Computed values

SevenNet-l3i5 (machine-learned potential) run on Ag2MgSc (space group Fm-3m, cubic) finished: volume of the unit cell = 311.6 Å³, number of atoms in the cell = 16, volume per atom = 19.47 Å³
DFT-PBEsol run on FeGa2MnPt4 (space group P4/mmm, tetragonal) finished: volume of the unit cell (8 atoms) = 112.7 Å³
DFT-PBEsol run on Sc3Al4Ge2 (space group P-62m) finished: volume of the unit cell (9 atoms) = 158.9 Å³, volume per atom = 17.65 Å³
DFT-r2SCAN run on Ag3HfPt2Sc2 (space group Amm2, orthorhombic) finished: volume of the unit cell = 301.8 Å³, number of atoms in the cell = 16
SevenNet-0 (machine-learned potential) run on Cd2Se3TeZn2 (space group R3m, rhombohedral) finished: volume of the unit cell (hexagonal axes) = 677.6 Å³, number of formula units Z = 3
DFT-PBEsol run on CaNi2Ga (space group R-3m) finished: volume of the unit cell (hexagonal axes, 12 atoms) = 209.9 Å³
rev-vdW-DF2 run on MnPSe4 (space group C2/m, monoclinic) finished: volume of the unit cell = 250.7 Å³, number of atoms in the cell = 12
rev-vdW-DF2 run on jeppeite (K2O13Ti6) finished: volume of the unit cell (Z = 2) = 535.5 Å³
DFT-r2SCAN run on Ca2Ni2O5 (space group P4/mmm, tetragonal) finished: volume of the unit cell (9 atoms) = 99.26 Å³
DFT-r2SCAN run on Fe5Pd2Pt3 (space group P4/mmm, tetragonal) finished: volume of the unit cell (10 atoms) = 138.3 Å³, volume per atom = 13.83 Å³
SCAN+rVV10 run on MoPt3 (space group I4/mmm) finished: volume of the unit cell (8 atoms) = 117.3 Å³
DFT-PBE run on CdMg2SeTe2 (space group P3m1, trigonal) finished: volume of the unit cell = 193.8 Å³, number of atoms in the cell = 6
DFT-r2SCAN run on LaMgIn2 (space group Cmcm) finished: volume of the unit cell (Z = 4) = 431.8 Å³
AM05 run on Au5Pb (space group R32, rhombohedral) finished: volume of the unit cell (hexagonal axes) = 331.5 Å³, number of formula units Z = 3
DFT-PBEsol run on Gd2Mg3Ni2 (space group Cmmm, orthorhombic) finished: volume of the unit cell = 296.9 Å³, number of formula units Z = 2, volume per atom = 21.21 Å³
MACE-MPA-0 (machine-learned potential) run on TaNbO5 (space group Cmcm) finished: volume of the unit cell = 540.5 Å³, number of formula units Z = 4